Computed values

SnCs₂As₂ (space group No. 72) by r2SCAN+rVV10 shifted to the HSE06 gap -> long-wavelength refractive index 2.54, electronic contribution to the dielectric constant 6.44, refractive index at 589 nm 3.08, birefringence in the long-wavelength limit 0.317, double refraction for 589 nm light 0.388, direct-transition absorption onset at α = 1 × 10⁴ cm⁻¹ 2.10 eV
Fm-3m Au(111) on Fm-3m TbN(100) by r2SCAN+rVV10 (remark: this method failed a lab check: work of separation) -> work of separation 1.51 J m-2
Cs2Bi3 (space group Fmmm) by r2SCAN+rVV10 -> NN Bi–Bi separation 2.97 Å, shortest Cs–Bi bond length 4.01 Å
AlZr₂Sb₂ (space group No. 64) by r2SCAN+rVV10 -> mean atomic volume 22.5 Å³/atom
ordered GaTe₀.₂₅S₀.₇₅ (space group No. 156), (0001) plane strained biaxially by -2.25% by PET-MAD-S 1.6+D3(BJ) (machine-learned potential) -> mean atomic volume 22.7 Å³/atom
CuGeAsSe (space group No. 160) by LDA -> mean atomic volume 21.0 Å³/atom
Zr8Co2Ru (space group C2/m) by r2SCAN -> color coordinate L* 80, redness (a*) 0.00, b* value 1, CIELAB chroma C* 1
Ga₂Pd₈Sb (space group No. 12) by r2SCAN -> orbital-resolved DOS at EF for Pd 4d (eV⁻¹ per Pd atom) 0.28, orbital-resolved DOS at EF for Ga 4s (eV⁻¹ per Ga atom) 0.084, orbital-resolved DOS at EF for Ga 4p (eV⁻¹ per Ga atom) 0.35, orbital-resolved DOS at EF for Sb 5s (eV⁻¹ per Sb atom) 0.072, orbital-resolved DOS at EF for Sb 5p (eV⁻¹ per Sb atom) 0.44
stannite ZnCu₂GeS₄ by r2SCAN50 -> computed lowest direct band-gap energy E_dir 4.746 eV; vs measured: band gap 2.25 eV (stannite, 300 K, direct)
Bi₂AgYS₅ (space group No. 12) by HSE06 -> computed min. direct gap 1.33 eV, mass per unit volume 5.90 g/cm³, energy above the lowest-energy combination of other phases 66 meV atom⁻¹
InHgCsBr₆ (space group No. 149) by DD-PBE0 -> computed lowest direct band-gap energy E_dir 4.646 eV
Sr2YMoO6 (space group C2/m) by r2SCAN+U and HSE06 -> strongest IR peak position 535 1/cm, integrated IR intensity (strongest peak) 2042 km/mol, summed IR intensity ΣI_IR 12410 km/mol, maximum polar-mode LO frequency ωLO 759 1/cm